Calculated properties

| compound | symmetry | case | theory | result |
|---|---|---|---|---|
| Zr3FeIr2ZnAl2 | Amm2 | - | DFT-r2SCAN | electronic density of states N(EF) with SO coupling 0.67 per eV per atom; atomisation energy per atom including spin-orbit effects 5.43 eV/atom |
| YCuSeS | P3m1 | holes | r²SCAN + spin-orbit coupling | (S²σ/τ)_max at room temperature subject to abs(S) ≥ 100 μV/K 7.5 ×10¹⁰ W/(m K² s) |
| 15R-silicon carbide | - | Si_C, crystallographic site 3a located at 0, 0, 0.05 | r²SCAN with HSE06 band edges | photoluminescence linewidth at room temperature for recombination of a conduction-band electron with the defect in charge state +1 0.37 eV |
| ErBe13 | Fm-3c | - | DFT-r2SCAN | E_form -0.2 eV/atom |
| I-42m Cu2ZnSiTe4(110) on P4mm BaTiO3(100) | - | - | r²SCAN+rVV10 with HSE06 band edges | valence band offset Ev(Cu2ZnSiTe4) − Ev(BaTiO3) 2.80 eV; conduction band offset Ec(Cu2ZnSiTe4) − Ec(BaTiO3) 0.39 eV |
| RaSr3Pb2 | Pmc21 | - | DFT-r2SCAN | distance to the convex hull 11 meV/atom; E_coh 2.78 eV/atom; mass density 5.96 g/cm3; formation energy with SOC -0.715 eV/atom |
| yttrium trifluoride | Cmcm | n-type carriers | r²SCAN + spin-orbit coupling | maximum PF/τ at room temperature 5.1 ×10¹⁰ W/(m K² s); maximum PF/τ at 600 K 16 ×10¹⁰ W/(m K² s); maximum PF/τ at 900 K 29 ×10¹⁰ W/(m K² s) |
| ZnGaPS | R3m | T/K = 600 | DFT-r2SCAN | single-grain lattice thermal conductivity κl (a axis, 100 nm grain) 6.1 W m⁻¹ K⁻¹; intragranular κ_lat along the b axis (grain size 100 nm) 6.1 W m⁻¹ K⁻¹; lattice thermal conductivity along the c axis within a single 100 nm grain 5.4 W m⁻¹ K⁻¹ |
| In2AlGaS4 | I-42m | - | r²SCAN+SOC | E_form -0.9 eV/atom |
| Li3TlIn2O6 | C2/m | - | DFT-r2SCAN | atomic volume 11 A^3/atom |
| Ce (001) deposited on LiF (110) (rock salt structure) | - | - | r²SCAN+rVV10 | interfacial separation 2.52 angstrom |
| Ta6CoGa2 | P-62m | - | DFT-r2SCAN | Bader partial charge averaged over Ta sites 0.65 e; Bader partial charge averaged over Co sites -1.60 e; Bader partial charge averaged over Ga sites -1.14 e |